DFT results

We ran r2SCAN meta-GGA on BaAg₂Al in No. 194 and found that its unit-cell volume is 215.2 Å³, its number of formula units Z is 2 and its volume per atom is 26.90 Å³.